We ran r2SCAN+D3(BJ) on TeCl<sub>3</sub> (space group #8) (at 2 GPa) and found that its lowest q = 0 optical phonon frequency ν<sub>opt</sub> (minus sign if imaginary) is 54.38 cm^-1.
We ran PBEsol on MgTiPdIn (space group #216) and found that its formation energy per atom is -0.3 eV atom⁻¹.
We ran LDA on S (space group #154) (+1.5% [0001] uniaxial strain, lateral dimensions fixed) (remark: doubtful: it relaxed to a cell whose proportions differ from the given one's by over 8%) and found that its lowest q = 0 optical phonon frequency ν<sub>opt</sub> (minus sign if imaginary) is 17.54 cm^-1.
When VMo<sub>4</sub>Si<sub>3</sub> (space group #140) is calculated with r2SCAN, the r.m.s. velocity on the Fermi surface is 3.01 10⁵ m/s, the unscreened plasma frequency along a is 2.97 eV, the b-axis plasma energy ħω_p is 2.97 eV and the plasma frequency ω<sub>p</sub> along c is 3.14 eV.